Calculated properties

| Crystal | Symmetry | Case | Theory | Remark | Result |
|---|---|---|---|---|---|
| NiCo2O6 | C2/m, monoclinic | - | r²SCAN+U+rVV10 | - | E_exf 22.5 meV/Å²; per-atom exfoliation energy 51 meV/atom; ionization potential (IP) of the isolated layer 8.81 eV; monolayer EA 7.14 eV |
| La2CrN4 | Pnma, orthorhombic | - | DFT-r2SCAN | - | electric field gradient (EFG) Vzz at chromium nuclei 2.42 ×10²¹ V/m²; electric field gradient asymmetry η at the chromium nucleus 0.93; Cr quadrupolar coupling magnitude 8.77 MHz; highest-frequency Cr NQR line 4.98 MHz |
| Pa(SO4)2Br | P-3m1, trigonal | - | DFT-r2SCAN | - | formation energy -1.90 eV/atom |
| ScTaCr4 | F-43m, cubic | - | DFT-r2SCAN | - | CIE L* 85; color coordinate a* -1; CIELAB b* 5; C* 5 |
| Cu6TaNbS8 | P-4m2, tetragonal | n-type carriers | r²SCAN + SOC | - | maximum S²σ/τ at room temperature for abs(S) ≥ 100 μV/K 12 ×10¹⁰ W/(m K² s) |
| (001) Ba4PtTi2O10 surface | Cmce, orthorhombic | terminated by a half-occupied layer of O, with TiO2 beneath, from the bulk band edges | DFT-HSE06 | - | VBM depth below vacuum 6.18 eV |
| (311) GaCr4S8 surface | F-43m, cubic | terminated by S (out of 3 S), with S, Ga and 2 Cr beneath | DFT-r2SCAN | - | vacuum work function 5.82 eV |
| AgCu2F6 | P21/c | - | DFT-HSE06 | - | computed minimum vertical gap between the valence and conduction bands 2.86 eV |
| FeV4O12 | P1, triclinic | - | r²SCAN+U | - | linear pressure coefficient of Eg 25.6 meV/GPa; computed band-gap deformation potential dE_g/d ln V -1.16 eV; computed slope of the minimum direct gap vs. ln(V/V0) -1.21 eV; logarithmic volume derivative of the magnetic moment 0.18; modulus of hydrostatic compression 45.1 GPa |
| Pt5Al | C2/m, monoclinic | - | DFT-r2SCAN | - | CIE L* 85; color coordinate a* 0.00; CIELAB b* 4; C* 4 |
| KCo2O4 | Pmmn | - | r²SCAN+U | - | energy above the convex hull 0.0 meV/atom; crystallographic density Dx 4.27 g/cm^3 |
| SrLaGaO4 | I4mm | Sr on La's site | r²SCAN with HSE06 band edges | - | emission linewidth at room temperature for electron capture by the 0 charge state 0.62 eV |
| Ta3Ru5 | Pbam, orthorhombic | - | DFT-r2SCAN | - | (ρλ)_max (worst transport axis) 34.2 ×10⁻¹⁶ Ω m² |
| Ca(PF6)F | P-1, triclinic | n-type carriers | r²SCAN + SOC | - | Seebeck coefficient at room temperature and a carrier concentration of 1e+18 cm⁻³ -440 μV K⁻¹; Seebeck coefficient at room temperature and a carrier concentration of 1e+19 cm⁻³ -247 μV K⁻¹; Seebeck coefficient at room temperature and a carrier concentration of 1e+20 cm⁻³ -89 μV K⁻¹; Seebeck coefficient at room temperature and a carrier concentration of 1e+21 cm⁻³ -22 μV K⁻¹ |
| (100) Nd3Pt7Sb4 surface | C2/m, monoclinic | NdPtSb-terminated, with Sb beneath | DFT-r2SCAN | - | vacuum work function 3.88 eV |
| VSb2Se4 | C2/m, monoclinic | - | r²SCAN+rVV10 shifted to the HSE06 gap | - | index of refraction at 589 nm almost perpendicular to the ab-plane 3.28; n(589 nm) at 5° from the a axis 3.76; refractive index along the b axis at 589 nm 4.01 |
| CuTi2O5 | C2/c, monoclinic | at 600 kelvin | DFT-r2SCAN | - | lattice thermal conductivity (kL) 3.2 W/m-K; phonon thermal conductivity of the isotopically pure crystal 3.2 W/m-K; lattice contribution to the thermal conductivity with 100 nm grains 2.9 W/m-K; thermal diffusivity due to phonons 0.88 mm²/s; volumetric specific heat at constant volume 3.63 MJ/(m³ K); heat-capacity-weighted anharmonic linewidth-to-frequency ratio in percent 6.8 |
| HfTa2Al2 | P4/mbm, tetragonal | - | DFT-r2SCAN | - | imaginary dielectric function ε2 (interband only) at 0.5 eV 24; imaginary dielectric function ε2 (interband only) at 0.75 eV 23; imaginary dielectric function ε2 (interband only) at 1 eV 24; imaginary dielectric function ε2 (interband only) at 1.25 eV 17; imaginary dielectric function ε2 (interband only) at 1.5 eV 16; imaginary dielectric function ε2 (interband only) at 2 eV 14 |
| TaFeRuGa | F-43m, cubic | - | DFT-r2SCAN | - | number of electrons in occupied 5d states per Ta atom 3.8; VBM-referenced center of mass of the occupied Ta 5d partial DOS -3.53 eV; number of electrons in occupied 3d states per Fe atom 7.0; VBM-referenced center of mass of the occupied Fe 3d partial DOS -1.93 eV; number of electrons in occupied 4d states per Ru atom 7.4; VBM-referenced center of mass of the occupied Ru 4d partial DOS -3.31 eV |
| Pd5Au2Te | I4/mmm | - | DFT-r2SCAN | - | optical absorption per unit volume of a small spherical particle in water between 400 and 700 nm 18 μm²/μm³; optical absorption per unit volume of a small spherical particle in water between 700 and 1350 nm 4.3 μm²/μm³ |
| La0.5Y0.5ScO3 | Pnma, orthorhombic | chemically disordered alloy | DFT-HSE06 | - | computed Eg (with SOC) 6.00 eV; computed Eg bowing factor 0.30 eV |
| HfVSi2O7 | C2 | at 1.5 GPa | DFT-HSE06 | - | frequency of the lowest Γ-point optical mode (negative values denote imaginary frequencies) 141.4 cm⁻¹ |
| bismuth antimonate (BiSbO4) | Pnna, orthorhombic | - | DFT-r2SCAN | - | computed minimum vertical gap between the valence and conduction bands 3.24 eV |
| PtSeTe on WTeSe | - | - | r²SCAN+rVV10 with HSE06 band edges | this method failed a lab check: barrier for holes | valence band offset of the bottom layer with respect to the top layer -0.522 eV |
| TlInUCl6 | P-31c, trigonal | - | r²SCAN+U shifted to the HSE06 gap | - | static refractive index n(0) 1.81; high-frequency dielectric constant ε∞ 3.27; 589 nm refractive index 1.86; optical anisotropy Δn in the long-wavelength limit 0.064; optical birefringence at 589 nm 0.075; direct absorption onset at α = 1 μm⁻¹ 3.38 eV |
| Ca2Ti7O16 | R-3, rhombohedral | - | DFT-r2SCAN | - | rigidity modulus 98.0 GPa; tensile modulus 254 GPa; Poisson ratio (ν) 0.30; crystallographic density Dx 4.29 g/cm^3; modulus of hydrostatic compression 209 GPa; universal anisotropy factor AU 0.59 |
| YMgZn | P63/mmc, hexagonal | - | DFT-r2SCAN | - | absorptive part ε2 of the interband dielectric function averaged from 800 to 2500 nm 16 |
| LiMgH3 | R3c, rhombohedral | - | r²SCAN+rVV10 | - | cell volume per atom 9.3 Å³ per atom |
| Ba3Mg2Bi4 | C2/m, monoclinic | - | r²SCAN+rVV10 | - | rigidity modulus 19.3 GPa; tensile modulus 48.3 GPa; Poisson ratio (ν) 0.25; crystallographic density Dx 6.48 g/cm^3; modulus of hydrostatic compression 32.3 GPa; universal anisotropy factor AU 0.44 |
| NiPt3 | P-6m2 | - | DFT-r2SCAN | metallic, and in good metals electrons carry most of the heat | Pugh's ratio B/G 4.49; longitudinal elastic wave velocity (vl) 4.11 km s⁻¹; shear wave velocity 1.71 km s⁻¹; Debye-averaged speed of sound 1.93 km s⁻¹; TD 236 K; theoretical minimum κL 0.71 W/m-K |
| CoNiB | Fmmm, orthorhombic | - | r²SCAN+rVV10 | - | cell volume per atom 8.5 Å³ per atom |
| KLiMnBr4 | P21/m, monoclinic | - | r²SCAN+U+rVV10 | - | electric field gradient (EFG) Vzz at potassium nuclei -0.98 ×10²¹ V/m²; electric field gradient asymmetry η at the potassium nucleus 0.19; K quadrupolar coupling magnitude 1.44 MHz; highest-frequency K NQR line 0.722 MHz; electric field gradient (EFG) Vzz at lithium nuclei -0.056 ×10²¹ V/m²; electric field gradient asymmetry η at the lithium nucleus 0.26 |